Simulation summary

* CdSnO3 [Pnma]: r2SCAN conventional cell volume (20 atoms) 242.4 Å³
* Zn$_{3}$Mg$_{2}$Te$_{5}$ [I4/mmm, #139]: MACE-MPA-0 (machine-learned potential) conventional cell volume 504.4 Å³, number of atoms in the cell 20, volume per atom 25.22 Å³